Calculated properties

GGA-PBEsol gives trigonal Ga8AsN7 [P3m1] a conventional cell volume of 200.0 Å³ and a number of formula units Z of 1.
r²SCAN gives orthorhombic Hg4SeS3 [Pmn21] a unit cell volume of 430.4 Å³, a number of formula units Z of 2 and a volume per atom of 26.90 Å³.
PET-OMat-S (machine-learned potential) gives orthorhombic B2Al3N5 [Imm2] a unit cell volume of 173.2 Å³ and a number of atoms in the cell of 20.
r²SCAN predicts that Au3Cu5O4 [C2] has a unit-cell volume (24 atoms) of 349.9 Å³.